Simulation summary

At the r2SCAN meta-GGA level, CrMnMoTi in F-43m shows an electron occupation of the 3d subshell per manganese atom of 5.9 and a Mn 3d-band center vs. EF (occupied states) of -1.85 eV. According to r2SCAN meta-GGA, La3Zn3Al2 in Cmcm has an electron occupation of the 5d subshell per lanthanum atom of 2.5, a La 5d-band center vs. EF (occupied states) of -1.68 eV, an electron occupation of the 4f subshell per lanthanum atom of 0.1, a La 4f-band center vs. EF (occupied states) of -1.10 eV, an electron occupation of the 3d subshell per zinc atom of 9.9 and a Zn 3d-band center vs. EF (occupied states) of -7.18 eV. According to r2SCAN+U, CoGaO4Tl in Imma has an electron occupation of the 6s subshell per thallium atom of 0.7, a DOS-weighted average of E − E_VBM over occupied Tl 6s states of -5.97 eV, an electron occupation of the 6p subshell per thallium atom of 0.7, a DOS-weighted average of E − E_VBM over occupied Tl 6p states of -3.89 eV, an electron occupation of the 3d subshell per cobalt atom of 7.2 and a DOS-weighted average of E − E_VBM over occupied Co 3d states of -2.54 eV. According to r2SCAN+rVV10, C6H16CaN14O10 in P-1 has an electron occupation of the 1s subshell per hydrogen atom of 0.4 and a DOS-weighted average of E − E_VBM over occupied H 1s states of -6.75 eV. According to r2SCAN meta-GGA, N2OTaY in P1 has an electron occupation of the 4d subshell per yttrium atom of 1.3, a DOS-weighted average of E − E_VBM over occupied Y 4d states of -2.83 eV, an electron occupation of the 5d subshell per tantalum atom of 2.6, a DOS-weighted average of E − E_VBM over occupied Ta 5d states of -3.49 eV, an electron occupation of the 2p subshell per oxygen atom of 5.0 and a DOS-weighted average of E − E_VBM over occupied O 2p states of -3.39 eV. According to r2SCAN meta-GGA, V2W2Mo3 in C2/m has an electron occupation of the 3d subshell per vanadium atom of 3.9, a V 3d-band center vs. EF (occupied states) of -1.72 eV, an electron occupation of the 5d subshell per tungsten atom of 4.9, a W 5d-band center vs. EF (occupied states) of -2.59 eV, an electron occupation of the 4d subshell per molybdenum atom of 5.2 and a Mo 4d-band center vs. EF (occupied states) of -2.72 eV. According to r2SCAN meta-GGA, Au2La2Ni in C2/m has an electron occupation of the 5d subshell per lanthanum atom of 2.2, a La 5d-band center vs. EF (occupied states) of -2.42 eV, an electron occupation of the 4f subshell per lanthanum atom of 0.2, a La 4f-band center vs. EF (occupied states) of -2.16 eV, an electron occupation of the 3d subshell per nickel atom of 8.9 and a Ni 3d-band center vs. EF (occupied states) of -1.58 eV. According to r2SCAN meta-GGA, Sb2SnZr5 in I4/mcm has an electron occupation of the 4d subshell per zirconium atom of 3.2, a Zr 4d-band center vs. EF (occupied states) of -1.82 eV, an electron occupation of the 5s subshell per tin atom of 1.3, a Sn 5s-band center vs. EF (occupied states) of -8.44 eV, an electron occupation of the 5p subshell per tin atom of 2.9 and a Sn 5p-band center vs. EF (occupied states) of -3.37 eV. According to r2SCAN+rVV10, Br6CsLiSn in P312 has an electron occupation of the 5p subshell per cesium atom of 6.0, a DOS-weighted average of E − E_VBM over occupied Cs 5p states of -6.60 eV, an electron occupation of the 5s subshell per tin atom of 1.2, a DOS-weighted average of E − E_VBM over occupied Sn 5s states of -7.15 eV, an electron occupation of the 5p subshell per tin atom of 1.9 and an electron occupation of the 4p subshell per bromine atom of 5.5. According to r2SCAN+rVV10, Na2CdGeS4 in I-4 has an electron occupation of the 4d subshell per cadmium atom of 10, a DOS-weighted average of E − E_VBM over occupied Cd 4d states of -7.34 eV, an electron occupation of the 4s subshell per germanium atom of 1.2, a DOS-weighted average of E − E_VBM over occupied Ge 4s states of -9.71 eV, an electron occupation of the 4p subshell per germanium atom of 2.2 and an electron occupation of the 3p subshell per sulfur atom of 4.9. At the r2SCAN+rVV10 level, Ce2K3PaSe6 in C2/m shows an electron occupation of the 5f subshell per protactinium atom of 1.9, a Pa 5f-band center vs. EF (occupied states) of -1.12 eV, an electron occupation of the 4p subshell per selenium atom of 4.8 and a Se 4p-band center vs. EF (occupied states) of -3.79 eV. At the r2SCAN meta-GGA level, AuN3Sc4 in P63/mmc shows an electron occupation of the 5d subshell per gold atom of 9.6, an Au 5d-band center vs. EF (occupied states) of -4.80 eV, an electron occupation of the 3d subshell per scandium atom of 1.5, a Sc 3d-band center vs. EF (occupied states) of -3.42 eV, an electron occupation of the 2p subshell per nitrogen atom of 4.3 and a N 2p-band center vs. EF (occupied states) of -3.96 eV. At the r2SCAN+rVV10 level, KNaGe2Cl6 in C2/c shows an electron occupation of the 3p subshell per potassium atom of 6.0, a DOS-weighted average of E − E_VBM over occupied K 3p states of -12.13 eV, an electron occupation of the 4s subshell per germanium atom of 1.8, a DOS-weighted average of E − E_VBM over occupied Ge 4s states of -5.42 eV, an electron occupation of the 4p subshell per germanium atom of 1.7 and an electron occupation of the 3p subshell per chlorine atom of 5.5. According to r2SCAN+rVV10, C12H14ClNO2S in P-1 has an electron occupation of the 2p subshell per carbon atom of 2.8, a DOS-weighted average of E − E_VBM over occupied C 2p states of -4.69 eV, an electron occupation of the 1s subshell per hydrogen atom of 0.7, a DOS-weighted average of E − E_VBM over occupied H 1s states of -5.09 eV, an electron occupation of the 2p subshell per oxygen atom of 4.5 and a DOS-weighted average of E − E_VBM over occupied O 2p states of -3.70 eV. According to r2SCAN meta-GGA, Au3Ba2BiIn4 in P-4m2 has an electron occupation of the 5p subshell per barium atom of 6.0, a Ba 5p-band center vs. EF (occupied states) of -13.97 eV, an electron occupation of the 5d subshell per gold atom of 9.7, an Au 5d-band center vs. EF (occupied states) of -4.59 eV, an electron occupation of the 5s subshell per indium atom of 1.4 and an In 5s-band center vs. EF (occupied states) of -5.32 eV. At the r2SCAN meta-GGA level, Co2Ta2Ti3 in C2/m shows an electron occupation of the 3d subshell per titanium atom of 2.9, a Ti 3d-band center vs. EF (occupied states) of -1.90 eV, an electron occupation of the 5d subshell per tantalum atom of 4.1, a Ta 5d-band center vs. EF (occupied states) of -2.11 eV, an electron occupation of the 3d subshell per cobalt atom of 7.9 and a Co 3d-band center vs. EF (occupied states) of -2.45 eV. At the r2SCAN meta-GGA level, Rh5SiZr2 in Pbam shows an electron occupation of the 4d subshell per zirconium atom of 2.9, a Zr 4d-band center vs. EF (occupied states) of -3.30 eV, an electron occupation of the 4d subshell per rhodium atom of 8.3, a Rh 4d-band center vs. EF (occupied states) of -2.81 eV, an electron occupation of the 3p subshell per silicon atom of 2.8 and a Si 3p-band center vs. EF (occupied states) of -4.23 eV. At the r2SCAN meta-GGA level, BeHgSe2 in P-4m2 shows an electron occupation of the 5d subshell per mercury atom of 10, a DOS-weighted average of E − E_VBM over occupied Hg 5d states of -6.81 eV, an electron occupation of the 4p subshell per selenium atom of 4.7 and a DOS-weighted average of E − E_VBM over occupied Se 4p states of -2.90 eV. According to r2SCAN meta-GGA, Ca3GaPt8 in R3m has an electron occupation of the 5d subshell per platinum atom of 9.1, a Pt 5d-band center vs. EF (occupied states) of -3.34 eV, an electron occupation of the 4s subshell per gallium atom of 1.6, a Ga 4s-band center vs. EF (occupied states) of -5.57 eV, an electron occupation of the 4p subshell per gallium atom of 2.0 and a Ga 4p-band center vs. EF (occupied states) of -3.91 eV. According to r2SCAN meta-GGA, Zr2N in R-3m has an electron occupation of the 4d subshell per zirconium atom of 2.8, a Zr 4d-band center vs. EF (occupied states) of -2.27 eV, an electron occupation of the 2p subshell per nitrogen atom of 4.0 and a N 2p-band center vs. EF (occupied states) of -5.20 eV. At the r2SCAN meta-GGA level, CsNa3Hg in P21/m shows an electron occupation of the 5p subshell per cesium atom of 6.0, a Cs 5p-band center vs. EF (occupied states) of -10.74 eV, an electron occupation of the 5d subshell per mercury atom of 10 and a Hg 5d-band center vs. EF (occupied states) of -7.53 eV. According to r2SCAN+U, CeClO3Ti in C2/m has an electron occupation of the 2p subshell per oxygen atom of 4.8, a DOS-weighted average of E − E_VBM over occupied O 2p states of -4.52 eV, an electron occupation of the 3p subshell per chlorine atom of 5.4 and a DOS-weighted average of E − E_VBM over occupied Cl 3p states of -4.40 eV. At the r2SCAN meta-GGA level, Mn2NiPd9 in P4/mmm shows an electron occupation of the 3d subshell per manganese atom of 5.4, a Mn 3d-band center vs. EF (occupied states) of -2.91 eV, an electron occupation of the 3d subshell per nickel atom of 8.7, a Ni 3d-band center vs. EF (occupied states) of -1.99 eV, an electron occupation of the 4d subshell per palladium atom of 9.3 and a Pd 4d-band center vs. EF (occupied states) of -2.77 eV. At the r2SCAN meta-GGA level, Hf4Pd in I4/mmm shows an electron occupation of the 5d subshell per hafnium atom of 3.0, a Hf 5d-band center vs. EF (occupied states) of -1.70 eV, an electron occupation of the 4d subshell per palladium atom of 9.2 and a Pd 4d-band center vs. EF (occupied states) of -3.87 eV. According to r2SCAN+rVV10, Ca4BiNSe in Cmcm has an electron occupation of the 6s subshell per bismuth atom of 1.8, a DOS-weighted average of E − E_VBM over occupied Bi 6s states of -10.08 eV, an electron occupation of the 6p subshell per bismuth atom of 5.0, a DOS-weighted average of E − E_VBM over occupied Bi 6p states of -1.43 eV, an electron occupation of the 2p subshell per nitrogen atom of 4.9 and a DOS-weighted average of E − E_VBM over occupied N 2p states of -1.61 eV. At the r2SCAN+rVV10 level, K2SnTe4Zn in I-42m shows an electron occupation of the 3p subshell per potassium atom of 6.0, a DOS-weighted average of E − E_VBM over occupied K 3p states of -13.87 eV, an electron occupation of the 3d subshell per zinc atom of 10, a DOS-weighted average of E − E_VBM over occupied Zn 3d states of -6.46 eV, an electron occupation of the 5s subshell per tin atom of 1.4 and a DOS-weighted average of E − E_VBM over occupied Sn 5s states of -7.62 eV. According to r2SCAN meta-GGA, ScTiZn2 in P4/mmm has an electron occupation of the 3d subshell per scandium atom of 2.2, a Sc 3d-band center vs. EF (occupied states) of -1.63 eV, an electron occupation of the 3d subshell per titanium atom of 3.1, a Ti 3d-band center vs. EF (occupied states) of -1.27 eV, an electron occupation of the 3d subshell per zinc atom of 9.9 and a Zn 3d-band center vs. EF (occupied states) of -7.23 eV. According to r2SCAN meta-GGA, La2PdGa7 in P-4m2 has an electron occupation of the 5d subshell per lanthanum atom of 2.1, a La 5d-band center vs. EF (occupied states) of -2.55 eV, an electron occupation of the 4f subshell per lanthanum atom of 0.2, a La 4f-band center vs. EF (occupied states) of -1.69 eV, an electron occupation of the 4d subshell per palladium atom of 9.3 and a Pd 4d-band center vs. EF (occupied states) of -3.22 eV. According to r2SCAN+rVV10, Br3Ca2I in P-3m1 has an electron occupation of the 5p subshell per iodine atom of 5.7, a DOS-weighted average of E − E_VBM over occupied I 5p states of -0.76 eV, an electron occupation of the 4p subshell per bromine atom of 5.7 and a DOS-weighted average of E − E_VBM over occupied Br 4p states of -1.58 eV. According to r2SCAN meta-GGA, Cu6NiPd in P4/mmm has an electron occupation of the 3d subshell per nickel atom of 9.0, a Ni 3d-band center vs. EF (occupied states) of -1.22 eV, an electron occupation of the 4d subshell per palladium atom of 9.5, a Pd 4d-band center vs. EF (occupied states) of -3.02 eV, an electron occupation of the 3d subshell per copper atom of 9.8 and a Cu 3d-band center vs. EF (occupied states) of -2.69 eV. According to r2SCAN+rVV10, C16H14Cl2O2 in P-1 has an electron occupation of the 3p subshell per chlorine atom of 5.1 and a DOS-weighted average of E − E_VBM over occupied Cl 3p states of -2.95 eV. According to r2SCAN+rVV10, AgLaSe3Sn in P21/m has an electron occupation of the 4d subshell per silver atom of 9.8, a DOS-weighted average of E − E_VBM over occupied Ag 4d states of -4.13 eV, an electron occupation of the 5d subshell per lanthanum atom of 1.8, an electron occupation of the 4f subshell per lanthanum atom of 0.2, a DOS-weighted average of E − E_VBM over occupied La 4f states of -1.66 eV and an electron occupation of the 5s subshell per tin atom of 1.9.